DFT results

Zn$_{3}$BeTe$_{4}$ in P$\bar{4}$3m; r2SCAN+rVV10; isochoric heat capacity (50 K): 73.6 J/(mol K); isochoric heat capacity (100 K): 132.8 J/(mol K); isochoric heat capacity (200 K): 173.6 J/(mol K); isochoric heat capacity (298 K): 186.4 J/(mol K); isochoric heat capacity (600 K): 196.0 J/(mol K); isochoric heat capacity (1000 K): 198.4 J/(mol K)
TaP in P$\bar{6}$m2; a learned potential, harmonic, on a structure that the potential relaxed and DFT didn't; ratio of the lowest phonon gap's upper edge to its lower (1 if there is no gap) by a learned potential: 1.59; zero-point energy by a learned potential: 48.3 meV per atom; vibrational entropy at 298 K by a learned potential: 48.6 J/(mol K)
ScCoNiGa in F-43m; DFT (r2SCAN); energy above hull: 22 meV/atom; cohesive energy: 4.55 eV/atom; states at Fermi level: 0.35 per eV per atom; unenhanced Sommerfeld coefficient: 3.24 mJ/(mol K²); density: 7.14 g/cm³
Sr5Ga2N4 in Cmce; DFT (r2SCAN); vibrational entropy (50 K): 36 J/(mol K); vibrational entropy (100 K): 113 J/(mol K); vibrational entropy (200 K): 240 J/(mol K); vibrational entropy (298 K): 332 J/(mol K); vibrational entropy (600 K): 513 J/(mol K); vibrational entropy (1000 K): 650 J/(mol K)
TiNi$_{4}$Ga in C2/m; DFT (r2SCAN); energy above hull: 90 meV/atom; cohesive energy: 4.71 eV/atom; states at Fermi level: 0.54 per eV per atom; unenhanced Sommerfeld coefficient: 7.62 mJ/(mol K²); density: 8.34 g/cm³
TaMo$_{3}$ in P4/mmm; PET-OMAD-S (machine-learned potential); entropy at 298.15 K: 121.28 J/(mol K)
Ca$_{2}$RuO$_{4}$ in Cmce, at 12 GPa; PBEsol+DMFT; electronic heat capacity coefficient γ: 47.390 mJ/(mol K²)
La8CoRh2 in C2/m; DFT (r2SCAN); energy above hull: 50 meV/atom; cohesive energy: 4.59 eV/atom; states at Fermi level: 0.92 per eV per atom; unenhanced Sommerfeld coefficient: 23.8 mJ/(mol K²); density: 6.59 g/cm³
La$_{3}$In$_{5}$O$_{12}$ in Ia$\bar{3}$d; DFT (r2SCAN); isochoric heat capacity (50 K): 84 J/(mol K); isochoric heat capacity (100 K): 198 J/(mol K); isochoric heat capacity (200 K): 342 J/(mol K); isochoric heat capacity (298 K): 410 J/(mol K); isochoric heat capacity (600 K): 472 J/(mol K); isochoric heat capacity (1000 K): 488 J/(mol K)
TaPd in P4/nmm; PBEsol+DMFT; electronic heat capacity coefficient γ: 2.322 mJ/(mol K²)
Mg$_{5}$Ga$_{4}$Al$_{4}$ in I4/m; DFT (r2SCAN); energy above hull: 28 meV/atom; cohesive energy: 2.73 eV/atom; states at Fermi level: 0.35 per eV per atom; unenhanced Sommerfeld coefficient: 10.7 mJ/(mol K²); density: 3.47 g/cm³
NiAg$_{4}$Al$_{5}$ in P3m1; PBEsol+DMFT; electronic heat capacity coefficient γ: 7.71 mJ/(mol K²)
LuTiO$_{3}$Cl in C2/m; DFT (r2SCAN); isochoric heat capacity (50 K): 22.2 J/(mol K); isochoric heat capacity (100 K): 55.2 J/(mol K); isochoric heat capacity (200 K): 97.2 J/(mol K); isochoric heat capacity (298 K): 118.8 J/(mol K); isochoric heat capacity (600 K): 139.8 J/(mol K); isochoric heat capacity (1000 K): 145.8 J/(mol K)
Y$_{3}$Ni$_{4}$In$_{2}$ in C2/m; DFT (r2SCAN); energy above hull: 75 meV/atom; cohesive energy: 4.40 eV/atom; states at Fermi level: 0.66 per eV per atom; unenhanced Sommerfeld coefficient: 14.04 mJ/(mol K²); density: 6.98 g/cm³
CuMg2V2O8 in P21/c; DFT (r2SCAN); isochoric heat capacity (50 K): 23 J/(mol K); isochoric heat capacity (100 K): 84 J/(mol K); isochoric heat capacity (200 K): 183 J/(mol K); isochoric heat capacity (298 K): 235 J/(mol K); isochoric heat capacity (600 K): 294 J/(mol K); isochoric heat capacity (1000 K): 312 J/(mol K)
Ba2BiI in R-3m; DFT (r2SCAN); lowest optical phonon at the zone centre (negative if imaginary): 50.66 cm⁻¹; mean linear thermal expansion coefficient at 300 K: 21.50 10⁻⁶/K; mean Grüneisen parameter at 300 K: 1.506; heat capacity at constant pressure at 300 K: 101.72 J/(mol K); entropy at 298.15 K: 219.88 J/(mol K)
CaZnF$_{4}$ in I4$_{1}$/a; r2SCAN, harmonic, at constant volume; harmonic heat capacity at 298 K by r2SCAN: 129.0 J/(mol K)
GaPd$_{2}$Cu in Fm$\bar{3}$m; PBEsol+DMFT; electronic heat capacity coefficient γ: 3.464 mJ/(mol K²)
amorphous 33.3Ta$_{2}$O$_{5}$-40TiO$_{2}$-26.7PbO (mol%); r2SCAN+rVV10 (remark: a learned potential made the glass); vibrational entropy at 300 K: 2.61 k_B per atom; zero-point energy: 67.9 meV/atom
TlTiV4S8 in C2/m; DFT (r2SCAN); energy above hull: 7 meV/atom; cohesive energy: 4.75 eV/atom; states at Fermi level: 0.09 per eV per atom; unenhanced Sommerfeld coefficient: 3.1 mJ/(mol K²); density: 4.56 g/cm³; formation energy with spin-orbit coupling: -1.236 eV/atom
MnAu$_{6}$Zn$_{12}$ in R$\bar{3}$; DFT (r2SCAN); energy above hull: 29 meV/atom; cohesive energy: 2.36 eV/atom; states at Fermi level: 0.26 per eV per atom; unenhanced Sommerfeld coefficient: 11.6 mJ/(mol K²); density: 11.31 g/cm³; formation energy with spin-orbit coupling: -0.189 eV/atom
SrAs3 in C2/m; r2SCAN+rVV10; vibrational entropy (50 K): 20.0 J/(mol K); vibrational entropy (100 K): 57.6 J/(mol K); vibrational entropy (200 K): 114.0 J/(mol K); vibrational entropy (298 K): 151.2 J/(mol K); vibrational entropy (600 K): 219.2 J/(mol K); vibrational entropy (1000 K): 269.6 J/(mol K)
Hf(AsO$_{4}$)F in C2/m; DFT (r2SCAN); isochoric heat capacity (50 K): 20.3 J/(mol K); isochoric heat capacity (100 K): 56.7 J/(mol K); isochoric heat capacity (200 K): 104.3 J/(mol K); isochoric heat capacity (298 K): 128.8 J/(mol K); isochoric heat capacity (600 K): 158.2 J/(mol K); isochoric heat capacity (1000 K): 168.0 J/(mol K)
CaIrP in I41md; DFT (r2SCAN); energy above hull: 62 meV/atom; cohesive energy: 5.27 eV/atom; states at Fermi level: 0.45 per eV per atom; unenhanced Sommerfeld coefficient: 3.18 mJ/(mol K²); density: 7.62 g/cm³; formation energy with spin-orbit coupling: -1.056 eV/atom
TiNi$_{2}$P$_{2}$ in I4/mmm, cell parameters taken from ScNi$_{2}$P$_{2}$; PBEsol+DMFT; electronic heat capacity coefficient γ: 6.380 mJ/(mol K²)
LaZnGaAl$_{2}$ in I$\bar{4}$m2; DFT (r2SCAN); energy above hull: 49 meV/atom; cohesive energy: 3.56 eV/atom; states at Fermi level: 0.22 per eV per atom; unenhanced Sommerfeld coefficient: 2.60 mJ/(mol K²); density: 5.33 g/cm³
Co$_{3}$Zn in P$\bar{6}$m2; PBEsol+DMFT; electronic heat capacity coefficient γ: 52.04 mJ/(mol K²)
ZrAuGe$_{2}$ in I4/mmm; DFT (r2SCAN); energy above hull: 75 meV/atom; cohesive energy: 4.64 eV/atom; states at Fermi level: 0.47 per eV per atom; unenhanced Sommerfeld coefficient: 4.40 mJ/(mol K²); density: 9.93 g/cm³; formation energy with spin-orbit coupling: -0.430 eV/atom
Bi$_{2}$NiCrO$_{6}$ in P2$_{1}$/c; r2SCAN+U; energy above hull: 53 meV/atom; states at Fermi level: 0.21 per eV per atom; unenhanced Sommerfeld coefficient: 4.9 mJ/(mol K²); density: 8.92 g/cm³; formation energy with spin-orbit coupling: -1.437 eV/atom
Cs$_{3}$LiF$_{4}$ in C2/m; DFT (r2SCAN); vibrational entropy (50 K): 57.6 J/(mol K); vibrational entropy (100 K): 132.0 J/(mol K); vibrational entropy (200 K): 237.6 J/(mol K); vibrational entropy (298 K): 308.8 J/(mol K); vibrational entropy (600 K): 442.4 J/(mol K); vibrational entropy (1000 K): 542.4 J/(mol K)
Sc$_{4}$RhGa$_{3}$ in P4/mmm; DFT (r2SCAN); energy above hull: 32 meV/atom; cohesive energy: 4.51 eV/atom; states at Fermi level: 0.44 per eV per atom; unenhanced Sommerfeld coefficient: 8.40 mJ/(mol K²); density: 5.63 g/cm³
C2F6 in C2/m; a learned potential, harmonic, at constant volume, without any electrons' part, on a structure that the potential relaxed and DFT didn't; harmonic heat capacity at 298 K by a learned potential: 120.8 J/(mol K)